Calculated properties

orthorhombic BaPt5Ge2 (barium platinum germanide) in No. 71 by r2SCAN meta-GGA -> energy above the ground-state hull 29 meV per atom, cohesion energy 5.40 eV/atom, total density of states (TDOS) at EF 0.33 per eV per atom, unrenormalised electronic heat capacity coefficient 6.32 mJ/(mol K²), density 14.21 g/cc, ΔHf (incl. SOC) -0.589 eV/atom
tetragonal ordered NbW0.2Mo0.8 in No. 123 by r2SCAN meta-GGA -> energy above the ground-state hull 9 meV per atom, cohesion energy 6.38 eV/atom, total density of states (TDOS) at EF 0.57 per eV per atom, unrenormalised electronic heat capacity coefficient 2.68 mJ/(mol K²), density 10.27 g/cc, ΔHf (incl. SOC) -0.107 eV/atom
tetragonal ordered Ba0.5Sr0.5IrN in No. 115 by r2SCAN meta-GGA -> energy above the ground-state hull 20 meV per atom, cohesion energy 5.30 eV/atom, total density of states (TDOS) at EF 0.30 per eV per atom, unrenormalised electronic heat capacity coefficient 2.13 mJ/(mol K²), density 8.99 g/cc, ΔHf (incl. SOC) -0.682 eV/atom
PdPtCu2 in Cmmm by r2SCAN meta-GGA -> energy above the ground-state hull 10 meV per atom, cohesion energy 4.54 eV/atom, total density of states (TDOS) at EF 0.60 per eV per atom, unrenormalised electronic heat capacity coefficient 5.64 mJ/(mol K²), density 13.32 g/cc, ΔHf (incl. SOC) -0.137 eV/atom
monoclinic Mo3Al2Ge4 (molybdenum aluminum germanide) in No. 5 by r2SCAN meta-GGA -> energy above the ground-state hull 6 meV per atom, cohesion energy 4.62 eV/atom, total density of states (TDOS) at EF 0.51 per eV per atom, unrenormalised electronic heat capacity coefficient 10.89 mJ/(mol K²), density 7.81 g/cc
orthorhombic Y6GaSe4 (yttrium gallium selenide) in No. 63 by r²SCAN+rVV10 -> energy above the ground-state hull 42 meV per atom, cohesion energy 5.27 eV/atom, total density of states (TDOS) at EF 0.52 per eV per atom, unrenormalised electronic heat capacity coefficient 13.4 mJ/(mol K²), density 5.58 g/cc
ScTiCu4ZnGa in P4/mmm by r2SCAN meta-GGA -> energy above the ground-state hull 22 meV per atom, cohesion energy 3.86 eV/atom, total density of states (TDOS) at EF 0.34 per eV per atom, unrenormalised electronic heat capacity coefficient 6.48 mJ/(mol K²), density 7.27 g/cc
orthorhombic PtGe2 (platinum germanide) in No. 58 by r2SCAN meta-GGA -> energy above the ground-state hull 16 meV per atom, cohesion energy 4.80 eV/atom, total density of states (TDOS) at EF 0.34 per eV per atom, unrenormalised electronic heat capacity coefficient 2.40 mJ/(mol K²), density 10.64 g/cc, ΔHf (incl. SOC) -0.312 eV/atom